We ran PBEsol on TiSe (Pnma) and found that its conventional cell volume is 134.8 Å³ and its number of formula units Z is 4.
When Al<sub>2</sub>CoMn<sub>2</sub>Fe (I4/mmm, tetragonal) is calculated with MACE-MPA-0 (machine-learned potential), the conventional cell volume is 292.1 Å³, the number of formula units Z is 4 and the volume per atom is 12.17 Å³.
When Au<sub>2</sub>Ag<sub>3</sub>Zr<sub>3</sub> (Pmm2, orthorhombic) is calculated with PET-OMat-S (machine-learned potential), the unit-cell volume (8 atoms) is 155.3 Å³.
We ran revTPSS on tetragonal bismuth(III) oxychloride and found that its unit cell volume is 113.6 Å³ and its number of formula units Z is 2.
We ran PET-MAD-S 1.6 (machine-learned potential) on VP (P-6m2) and found that its unit cell volume (Z = 1) is 26.42 Å³.
We ran MACE-MPA-0 (machine-learned potential) on Cr<sub>4</sub>GaCuS<sub>8</sub> (F-43m, cubic) and found that its volume of the unit cell is 997.8 Å³ and its number of atoms in the cell is 56.
When Co<sub>4</sub>Hf<sub>3</sub>Ge<sub>4</sub> (Immm, orthorhombic) is calculated with BEEF-vdW, the unit cell volume (22 atoms) is 327.0 Å³ and the volume per atom is 14.86 Å³.
We ran r2SCAN-L on Al<sub>2</sub>PdPt (Fm-3m, cubic) and found that its unit cell volume is 230.9 Å³, its number of atoms in the cell is 16 and its volume per atom is 14.43 Å³.
We ran r2SCAN on Ca2AgWO6 (P21/c) and found that its volume of the unit cell (20 atoms) is 250.8 Å³.
When Bi<sub>4</sub>In<sub>2</sub>Ba<sub>3</sub> (C2/m, monoclinic) is calculated with PBEsol, the volume of the unit cell is 668.9 Å³ and the number of formula units Z is 2.
When norbergite-type Fe<sub>3</sub>BO<sub>6</sub> is calculated with HSE06, the unit cell volume is 381.6 Å³ and the number of formula units Z is 4.
When TaCa<sub>2</sub>CsO<sub>5</sub> (Immm, orthorhombic) is calculated with HSE06, the cell volume is 270.9 Å³, the number of atoms in the cell is 18 and the volume per atom is 15.05 Å³.
We ran r2SCAN+D3(BJ) on VO<sub>2</sub> (vanadium(IV) oxide) (P6<sub>3</sub>mc, hexagonal) and found that its cell volume is 64.24 Å³ and its number of atoms in the cell is 6.
When InCa<sub>3</sub>N<sub>3</sub> (Cmcm, orthorhombic) is calculated with SevenNet-l3i5 (machine-learned potential), the conventional cell volume (Z = 4) is 486.1 Å³ and the volume per atom is 17.36 Å³.
We ran PBEsol on NbTaTi<sub>2</sub>Ge<sub>2</sub> (P-4m2, tetragonal) and found that its unit-cell volume is 100.1 Å³ and its number of atoms in the cell is 6.
We ran PET-OMAD-S (machine-learned potential) on GaIn<sub>2</sub>AsP<sub>2</sub> (P4mm, tetragonal) and found that its unit-cell volume (6 atoms) is 124.0 Å³.
We ran r2SCAN on BiPdEu (Pnma, orthorhombic) and found that its unit cell volume is 303.5 Å³ and its number of formula units Z is 4.
We ran PBEsol on IrSr<sub>2</sub>O<sub>3</sub> (Immm, orthorhombic) and found that its volume of the unit cell is 177.6 Å³ and its number of atoms in the cell is 12.
When MnGe<sub>3</sub>SSe<sub>3</sub> (Cm, monoclinic) is calculated with PBEsol+U (remark: not the ground state), the volume of the unit cell (16 atoms) is 332.1 Å³.
When hexagonal barium dibromide (P-62m, hexagonal) is calculated with r2SCAN, the volume of the conventional unit cell (9 atoms) is 308.6 Å³.
We ran PET-OMat-S (machine-learned potential) on Zn<sub>2</sub>Ni<sub>3</sub>Y (Cmmm, orthorhombic) and found that its cell volume is 176.1 Å³ and its number of atoms in the cell is 12.
When NiCoB<sub>2</sub> (Amm2, orthorhombic) is calculated with PET-OMat-S (machine-learned potential), the unit-cell volume (Z = 2) is 63.30 Å³.
When CdHgBeTe<sub>3</sub> (Imm2, orthorhombic) is calculated with HSE06, the unit cell volume is 366.9 Å³ and the number of formula units Z is 2.
When MgSiSb<sub>2</sub> (Cm, monoclinic) is calculated with PET-MAD-S 1.6 (machine-learned potential), the unit-cell volume is 484.3 Å³, the number of atoms in the cell is 16 and the volume per atom is 30.27 Å³.